Computed values

Q: What does HSE06 give for C₁₄H₁₄FeO₇ in P2₁?
A: The calculated bandgap energy is 4.62 eV.

Q: What does HSE06 give for Ge2 Ni2 Th1 in I4/mmm?
A: The calculated bandgap energy is 0.00 eV.

Q: What does HSE06 give for C₁₂H₇FeNO₃S₃ in P2₁?
A: The calculated bandgap energy is 1.49 eV.

Q: What does PBEsol give for Co3 Fe2 Ir1 Ti6 in I4mm ((110) in-plane biaxial strain of -1.5%)?
A: The calculated bandgap energy is 0.00 eV.

Task: estimate the HSE06+D3 result for a sheet of Hf2Pt2S3Se5 in Cm (1 layer).
Answer: calculated bandgap energy 1.40 eV

Task: estimate the HSE06 result for Cu16 Mo7 O32 Os1 in P1.
Answer: calculated bandgap energy 1.37 eV

Q: What does AM05 give for ordered Mg₀.₆₂₅Hg₀.₃₇₅S in P3m1?
A: The calculated bandgap energy is 0.75 eV.

Q: What does r²SCAN give for Cu1 Zr3 in Cmcm?
A: The calculated bandgap energy is 0.00 eV.

Q: What does HSE06 give for GeSe2 in I-42d?
A: The calculated bandgap energy is 2.65 eV.
When GeSe2 (amorphous) is measured, the optical gap is 2.1 eV (298 K).

Task: estimate the r²SCAN result for tetragonal BaO2 in I4/mmm.
Answer: calculated bandgap energy 2.74 eV

Task: estimate the r2SCAN+rVV10 result for At3 Cs1 Eu1 in Cmcm.
Answer: calculated bandgap energy 1.18 eV

Q: What does HSE06 give for Al2 As3 In4 Sb3 in P4̄m2?
A: The calculated bandgap energy is 0.39 eV.

Task: estimate the HSE06 result for C₁₀H₂₄BrN₂NaO₅ in C2.
Answer: calculated bandgap energy 6.43 eV

Q: What does r²SCAN give for Ac1 Nb3 O9 in Pna2₁?
A: The calculated bandgap energy is 2.68 eV.

Task: estimate the r²SCAN result for Ce3Pu2O9 in I-4m2.
Answer: calculated bandgap energy 0.00 eV

Q: What does HSE06 give for Cs2 Cu1 O8 Se2 in P1̄?
A: The calculated bandgap energy is 4.17 eV.